DFT results

At the PBEsol level, OsSi4P4 in P1 shows a unit cell volume (9 atoms) of 150.0 Å³.